Ba-Ca-Pt compound BaCa₂Pt₂ (I4/mmm) / r2SCAN / zz component of the Ba electric-field-gradient tensor in its principal axis system: 12.9 ×10²¹ V/m² / EFG asymmetry parameter η at the Ba site: 0.00 / absolute value of eQV_zz/h at the barium nucleus: 73.9 MHz / Ba NQR frequency ν_NQR (highest line): 36.9 MHz / zz component of the Ca electric-field-gradient tensor in its principal axis system: 0.32 ×10²¹ V/m² / EFG asymmetry parameter η at the Ca site: 0.00